Calculated properties

formula & space group & method & lattice vibrational entropy at 50 K [J/(mol K)] & lattice vibrational entropy at 100 K [J/(mol K)] & lattice vibrational entropy at 200 K [J/(mol K)] & lattice vibrational entropy at 298 K [J/(mol K)] & lattice vibrational entropy at 600 K [J/(mol K)] & lattice vibrational entropy at 1000 K [J/(mol K)] \\
\hline
AlCaLiN2 & P2_1/c, monoclinic & r²SCAN & 1.5 & 10.5 & 40.5 & 71.0 & 143.0 & 203.0 \\
Pt2Sr3O6 & C2/c, monoclinic & r²SCAN & 22 & 77 & 179 & 262 & 433 & 569 \\
ZnRh2O4 & Fd-3m & r²SCAN & 4.9 & 23.8 & 71.4 & 116.9 & 219.8 & 304.5 \\
GeV4S8 & F-43m, cubic & r²SCAN & 16 & 74 & 208 & 315 & 526 & 688 \\
Sn12SrNa10 & I-43m, cubic & r²SCAN & 189 & 458 & 812 & 1033 & 1428 & 1720 \\
Rh6Ti2B & Fm-3m, cubic & r²SCAN & 15.3 & 72.0 & 178.2 & 253.8 & 400.5 & 512.1 \\
CsYSeO3Cl2 & P2_1/c, monoclinic & r2SCAN+rVV10 & 45.6 & 105.6 & 196.0 & 259.2 & 385.6 & 484.0 \\
α-Pd3Nb & - & r²SCAN & 10.8 & 45.2 & 101.2 & 138.4 & 206.4 & 257.2 \\
Li6UO6 & R-3m & r²SCAN & 9 & 36 & 120 & 202 & 393 & 549 \\
CuNa2SbS3 & P2_1/c, monoclinic & r²SCAN & 32.9 & 92.4 & 185.5 & 248.5 & 366.1 & 454.3 \\
Ti3MgN & Pm-3m, cubic & r²SCAN & 4.0 & 23.5 & 70.5 & 109.0 & 187.5 & 249.5 \\
wurtzite-stannite HgCu2SiS4 & - & r²SCAN & 39.2 & 94.4 & 186.4 & 253.6 & 384.0 & 484.0 \\